Computed values

Compound & Symmetry & System & Method & Remark & Result \\
\hline
HfO₂ covered by Y₃Be & - & - & r²SCAN with HSE06 band edges & a learned potential made the glass; doubtful & barrier height ΦBp 4.595 eV \\
NbFeSi & Pnma & - & PBEsol+DMFT at 600 K with a fixed double counting, paramagnetic & - & DMFT gap in the paramagnetic phase 0.0 eV; correlation-induced mass enhancement calculated with DMFT 2.46; DMFT Sommerfeld coefficient per mole of formula units 27.5 mJ/(mol K²); max. local √⟨m_z²⟩ (DMFT) 1.97 μ_B; long-time local moment from DMFT 1.07 μ_B \\
Ca₅Pd₂Ag₂ & Cmce, #64 & - & r²SCAN & - & formation energy -0.4 eV per atom \\
Y₈NSe₃S₃ & R3̄m, #166 & - & r²SCAN & - & free-carrier plasma frequency 2.42 eV; root-mean-square Fermi velocity 4.17 ×10⁵ m/s; bulk resistivity × electron mean free path 37.3 ×10⁻¹⁶ Ω m²; smallest intraband plasma frequency 1.65 eV; maximum plasma energy ħω_p 2.72 eV; best-axis ρλ 29.5 ×10⁻¹⁶ Ω m² \\
Y₃Pt₃Zn & Cmcm, #63 & - & r²SCAN & - & interband part of Im ε(ω) at a photon energy of 3 eV 8.1; interband part of Im ε(ω) at a photon energy of 5 eV 7.7 \\
C15 LaMg2 & Fd-3m & - & optPBE-vdW & - & lowest optical phonon frequency at Γ (imaginary shown as negative) 58.46 1/cm \\
TbMgInCl6 & P-31c & - & r²SCAN+rVV10 & - & me* in the ab plane 2.4 mₑ; effective electron mass in the c direction 2.4 mₑ \\
BeCd₃Se₂Te₂ & Pmm2, #25 & - & HSE06 & - & lowest optical phonon frequency at Γ (imaginary shown as negative) 32.63 1/cm \\
La4Bi2S9 & Pnma & interstitial S, in the growth that favours it most & r²SCAN+rVV10 with HSE06 band edges & further charges may be stable & formation energy (EF = Eg/2) 1.50 eV \\
CrSbS4 & C2/m & - & r²SCAN+rVV10 & - & largest sphere-integrated spin magnetic moment 2.67 μ_B \\
W2RuB2 & Immm & - & r²SCAN & - & Weiss constant θ 103 K \\
ZrMo3C2N2 & Pmmm & - & WC & doubtful: it includes the strain energy of another functional's geometry & formation energy -0.6 eV per atom \\